| compound | symmetry | method | result |
|---|---|---|---|
| orthorhombic strontium phosphide Sr2P | Pnnm | HSE06 | unit cell volume (6 atoms) 234.4 Å³ |
| hexagonal intermetallic BaIr2In9 | P6/mmm | r2SCAN | unit cell volume 298.4 Å³; number of atoms in the cell 12 |
| rhombohedral LaLuYO3(OH)Se | R-3m | optB86b-vdW | unit cell volume (hexagonal axes, Z = 6) 831.1 Å³ |
| triclinic Cd3Zn2S3Te2 | P1 | PET-OMAD-S (machine-learned potential) | unit cell volume 256.1 Å³; number of formula units Z 1; volume per atom 25.61 Å³ |
| Hf36SnSi17C18 | P-6m2 | r2SCAN | unit cell volume 1120 Å³; number of atoms in the cell 72 |
| monoclinic zirconium cobalt silicide ZrCoSi | P21/m | r2SCAN | unit cell volume (18 atoms) 263.7 Å³ |
| Ca2LaH7 | P3m1 | r2SCAN | unit cell volume 125.3 Å³; number of formula units Z 1 |
| trigonal Mg2SSe | P3m1 | PBEsol | unit cell volume (4 atoms) 97.06 Å³ |
| tetragonal vanadium selenide V2Se | P4/nmm | r²SCAN+rVV10 | unit cell volume (6 atoms) 95.34 Å³ |
| 2H-WSe2 | - | rev-vdW-DF2 | unit cell volume 125.8 Å³; number of atoms in the cell 6; volume per atom 20.97 Å³ |
| orthorhombic intermetallic Ta2W3 | Fmmm | PET-OMat-S (machine-learned potential) | unit cell volume 338.2 Å³; number of atoms in the cell 20; volume per atom 16.91 Å³ |
| trigonal lithium uranium nitride Li2UN2 | P-3m1 | PBEsol | unit cell volume (Z = 1) 56.43 Å³; volume per atom 11.29 Å³ |
| BaMg2Te3 | P-4m2 | r2SCAN | unit cell volume 210.1 Å³; number of atoms in the cell 6; volume per atom 35.01 Å³ |
| tetragonal potassium sodium osmium oxide KNaOsO4 | I-4 | optPBE-vdW | unit cell volume 274.9 Å³; number of formula units Z 2; volume per atom 19.64 Å³ |
| Co2Ag2CuNi | C2/m | PBEsol | unit cell volume 305.3 Å³; number of formula units Z 4; volume per atom 12.72 Å³ |
| monoclinic intermetallic BaSrAu2Sn | C2 | SevenNet-l3i5 (machine-learned potential) | unit cell volume 303.8 Å³; number of formula units Z 2 |